With r2SCAN, we obtain for Y$_4$Co$_4$Ga (No. 12) an elastic modulus c$_{46}$ of -2.4 GPa.
With r2SCAN+rVV10, we obtain for C8H10O8P2U (P21/c) an elastic modulus c$_{11}$ of 52.6 GPa, an elastic modulus c$_{12}$ of 21.4 GPa, an elastic modulus c$_{13}$ of 23.6 GPa, an elastic modulus c$_{22}$ of 27.3 GPa, an elastic modulus c$_{23}$ of 9.9 GPa and an elastic modulus c$_{33}$ of 33.9 GPa.
With r2SCAN+rVV10, we obtain for KLaSiSe4 (P21) an elastic modulus c$_{46}$ of -0.6 GPa.
Calculations on C18H20N4NiO6 (P-1) with r2SCAN+rVV10 yield an elastic modulus c$_{24}$ of -2.2 GPa, an elastic modulus c$_{25}$ of 1.8 GPa, an elastic modulus c$_{26}$ of 10.6 GPa, an elastic modulus c$_{34}$ of -7.9 GPa, an elastic modulus c$_{35}$ of -3.7 GPa and an elastic modulus c$_{36}$ of -5.6 GPa.
With r2SCAN, we obtain for MgZn3Se4 (I-42m) an elastic modulus c$_{11}$ of 81.8 GPa, an elastic modulus c$_{12}$ of 50.1 GPa, an elastic modulus c$_{13}$ of 50.3 GPa, an elastic modulus c$_{33}$ of 81.7 GPa, an elastic modulus c$_{44}$ of 35.6 GPa and an elastic modulus c$_{66}$ of 35.6 GPa.
Calculations on Sr$_7$Ni (No. 15) with r2SCAN yield an elastic modulus c$_{44}$ of 8.3 GPa, an elastic modulus c$_{55}$ of 7.6 GPa, an elastic modulus c$_{66}$ of 6.0 GPa, an elastic modulus c$_{15}$ of -3.4 GPa, an elastic modulus c$_{25}$ of 1.2 GPa and an elastic modulus c$_{35}$ of 2.1 GPa.
Calculations on NbCoRhPt (No. 47) with r2SCAN yield an elastic modulus c$_{11}$ of 349 GPa, an elastic modulus c$_{12}$ of 174 GPa, an elastic modulus c$_{13}$ of 188 GPa, an elastic modulus c$_{22}$ of 417 GPa, an elastic modulus c$_{23}$ of 176 GPa and an elastic modulus c$_{33}$ of 367 GPa.
With r2SCAN+rVV10, we obtain for C$_{14}$H$_{16}$AuS$_6$ (No. 2) an elastic modulus c$_{11}$ of 34.9 GPa, an elastic modulus c$_{12}$ of 8.9 GPa, an elastic modulus c$_{13}$ of 17.9 GPa, an elastic modulus c$_{22}$ of 25.2 GPa, an elastic modulus c$_{23}$ of 4.1 GPa and an elastic modulus c$_{33}$ of 21.4 GPa.
Calculations on Ca2Mg6Sn3 (P-62m) with r2SCAN yield an elastic modulus c$_{11}$ of 72.7 GPa, an elastic modulus c$_{12}$ of 31.4 GPa, an elastic modulus c$_{13}$ of 13.8 GPa, an elastic modulus c$_{33}$ of 85.1 GPa and an elastic modulus c$_{44}$ of 15.4 GPa.
With r2SCAN, we obtain for CaAgGa2Al (I-4m2) an elastic modulus c$_{11}$ of 108 GPa, an elastic modulus c$_{12}$ of 31.3 GPa, an elastic modulus c$_{13}$ of 55.7 GPa, an elastic modulus c$_{33}$ of 126 GPa, an elastic modulus c$_{44}$ of 38.5 GPa and an elastic modulus c$_{66}$ of 30.0 GPa.
Calculations on SrCu$_2$Zn$_3$ (No. 191) with r2SCAN yield an elastic modulus c$_{11}$ of 103 GPa, an elastic modulus c$_{12}$ of 48.7 GPa, an elastic modulus c$_{13}$ of 64.2 GPa, an elastic modulus c$_{33}$ of 124 GPa and an elastic modulus c$_{44}$ of 37.7 GPa.
With r2SCAN, we obtain for ScPd$_6$Sn$_2$ (No. 12) an elastic modulus c$_{46}$ of 3.4 GPa.